DFT results

At the r2SCAN+rVV10 level, cubic TiN (100)/cubic Rb2PtCl6 (100) shows a minimum distance across the interface d_min of 2.53 angstrom and an interfacial dipole shift of -1.04 eV.
At the r2SCAN+rVV10 level, Cmcm ZrSi(010) on P212121 Ag2SiO3(001) shows a minimum distance across the interface d_min of 1.72 angstrom and an interfacial dipole shift of -0.64 eV.
According to r2SCAN+rVV10, tetragonal GeO2 (101)/monoclinic ZnSiO3 (100) has a minimum distance across the interface d_min of 2.00 angstrom.
According to r2SCAN+rVV10, tetragonal TaP (001)/cubic ScN (100) has a minimum distance across the interface d_min of 2.09 angstrom.
At the r2SCAN+rVV10 level, Fm-3m Cu(100) on Pm-3m SrTiO3(100) shows a minimum distance across the interface d_min of 2.05 angstrom and an interfacial dipole shift of 0.599 eV.
According to r2SCAN+rVV10, Pm-3m CsBr(110) on I-42d SiO2(101), fit 3 has a minimum distance across the interface d_min of 2.22 angstrom.
According to r2SCAN+rVV10, cubic TaN (100)/cubic Xe (100) has a minimum distance across the interface d_min of 3.49 angstrom and an interfacial dipole shift of 0.688 eV.
According to r2SCAN+rVV10, D019 Ti3Al (0001)/cubic NaCl (110) has a minimum distance across the interface d_min of 2.54 angstrom and an interfacial dipole shift of 2.50 eV.